Compound  Space group  Theory  Result
CuCa3Sr  #11  r2SCAN meta-GGA  unit cell volume (10 atoms) 387.8 Å³; volume per atom 38.78 Å³
Cd3SSe2  #156  DFT (PBE)  unit cell volume (Z = 1) 171.2 Å³
Ge3N4  #159  r2SCAN meta-GGA  unit cell volume 347.1 Å³; number of atoms in the cell 28; volume per atom 12.40 Å³
Ac2MgIr  Fm-3m  r2SCAN+rVV10  unit cell volume (16 atoms) 452.2 Å³
NbNaRb2F6  #14  r2SCAN meta-GGA  unit cell volume 324.0 Å³; number of atoms in the cell 20; volume per atom 16.20 Å³
MgCdZnS3  P63mc  DFT (PBEsol)  unit cell volume (12 atoms) 265.0 Å³
Ca4Sr7Ba  #8  r2SCAN meta-GGA  unit cell volume 1265 Å³; number of formula units Z 2; volume per atom 52.69 Å³
TiPtPd2  P4/mmm  r2SCAN+rVV10  unit cell volume (4 atoms) 59.07 Å³
Ga8C4S2TeSe  #44  PET-OMAD-S (machine-learned potential)  unit cell volume (32 atoms) 454.6 Å³; volume per atom 14.21 Å³
SnCuSr  #194  HSE06 hybrid DFT  unit cell volume 166.3 Å³; number of formula units Z 2
AlGaP2  P3m1  GFN1-xTB (tight binding)  unit cell volume 87.70 Å³; number of atoms in the cell 4; volume per atom 21.92 Å³
GaIrMnV  #119  r2SCAN meta-GGA  unit cell volume (Z = 2) 109.8 Å³
Al5P2As2Sb  I-4m2  PET-OMat-S (machine-learned potential)  unit cell volume 472.2 Å³; number of atoms in the cell 20
GaSc3O  #221  HSE06 hybrid DFT  unit cell volume (Z = 1) 81.50 Å³
VTiSi4  #22  r2SCAN meta-GGA  unit cell volume 316.8 Å³; number of formula units Z 4
NiCaO2  #166  r2SCAN meta-GGA  unit cell volume (hexagonal axes, Z = 3) 132.5 Å³
Y2MnSeS3  R-3m  PET-OMat-S (machine-learned potential)  unit cell volume (hexagonal axes) 1056 Å³; number of formula units Z 6; volume per atom 25.14 Å³
Ti2Ge  #140  TM  unit cell volume (12 atoms) 192.0 Å³
AlTa3C2 MAX phase  -  DFT (PBEsol)  unit cell volume 156.9 Å³; number of formula units Z 2
ZnSiO3  #62  rigid-ion Morse (force field)  unit cell volume 171.2 Å³; number of atoms in the cell 20
delafossite FeCuO2  -  BEEF-vdW  unit cell volume (hexagonal axes, 12 atoms) 143.0 Å³; volume per atom 11.92 Å³
PdNi3Si8  Cmmm  DFT (PBE)  unit cell volume 340.5 Å³; number of formula units Z 2; volume per atom 14.19 Å³
SnGaBaH  #156  MACE-MPA-0 (machine-learned potential)  unit cell volume 97.30 Å³; number of atoms in the cell 4; volume per atom 24.32 Å³
K2LiSb3O9  P-3  r2SCAN meta-GGA  unit cell volume (30 atoms) 435.3 Å³
PbSb2O6-type CaSb2O6  -  r2SCAN meta-GGA  unit cell volume (9 atoms) 120.5 Å³
C5P4  #161  r2SCAN+D3(BJ)  unit cell volume (hexagonal axes) 1166 Å³; number of atoms in the cell 54
Ti2ZrS5Se  #156  r2SCAN+D3(BJ)  unit cell volume (Z = 1) 187.0 Å³
CrIn2SiO8  #38  r2SCAN meta-GGA  unit cell volume (Z = 2) 309.6 Å³; volume per atom 12.90 Å³
In3Se2S  #156  PET-OMat-S+D3(BJ) (machine-learned potential)  unit cell volume 338.2 Å³; number of formula units Z 2
ScCsSe2  #166  r2SCAN+rVV10  unit cell volume (hexagonal axes, Z = 3) 344.6 Å³
Ba2Y2O5  C2/m  r2SCAN+D3(BJ)-ATM  unit cell volume 310.3 Å³; number of formula units Z 2
RhSr2  #225  PET-OMat-S (machine-learned potential)  unit cell volume 395.8 Å³; number of formula units Z 4; volume per atom 32.98 Å³